Computed values

[r2SCAN] Hf3PdN (Cmcm): CIE 1976 lightness = 78, CIELAB a* = -1, CIELAB b* (+ yellow, − blue) = 5, colour coordinate C* (CIELAB) = 5